| formula | symmetry | system | method | frequency below which heat is carried in 100 nm grains (50%) [cm-1] | frequency below which heat is carried in 100 nm grains (90%) [cm-1] |
|---|---|---|---|---|---|
| SrCo2V2O8 | I41cd | at 300 K | r2SCAN+U | 51 | 266 |
| GeNb2O6 | Cc | at 300 K | r²SCAN | 69 | 255 |
| Sr3GeO5 | No. 130 | at a temperature of 600 K | r²SCAN | 61 | 192 |
| Ga3Cs | No. 119 | at a temperature of 300 K | r²SCAN | 41 | 95 |
| NiKP3O9 | No. 146 | at a temperature of 300 K | r2SCAN+U | 77 | 425 |
| Ga2Ca3P4 | No. 15 | at a temperature of 600 K | r²SCAN | 53 | 197 |
| PdSeO3 | No. 12 | at a temperature of 600 K | r2SCAN+rVV10 | 57 | 249 |
| Cs2Mo3O9(SeO3) | P63 | at 600 K | r²SCAN | 68 | 685 |
| AgScSi2O6 | C2/c | at 300 K | r²SCAN | 147 | 487 |
| Au2Se | No. 129 | at a temperature of 300 K | r2SCAN+rVV10 | 33 | 96 |
| GaSO4F | No. 15 | at a temperature of 300 K | r²SCAN | 90 | 265 |
| orthorhombic Fe3B | - | at a temperature of 600 K | r²SCAN | 115 | 223 |